According to r2SCAN, Fe5Pd (Cmmm) has a lowest antisite pair formation energy of -0.01 eV. At the r2SCAN level, HfGeTe3 (Pnma) shows a lowest antisite pair formation energy of 1.79 eV. At the r2SCAN level, Fe7Pt (Im-3m) shows a lowest antisite pair formation energy of -0.05 eV. According to r2SCAN, Ca3CuGa2P3S (R3m) (elements: metals) has a lowest antisite pair formation energy of 1.53 eV. According to r2SCAN, Ba2Cu3VS6 (C2/c) has a lowest antisite pair formation energy of 0.55 eV. At the r2SCAN level, Ca2CdAs2 (Cm) shows a lowest antisite pair formation energy of 0.83 eV. At the r2SCAN level, orthorhombic ZnSiN2 (Pna21) shows a lowest antisite pair formation energy of 2.95 eV. At the r2SCAN level, YFe3Si2 (P6/mmm) (elements: metals) shows a lowest antisite pair formation energy of 2.05 eV.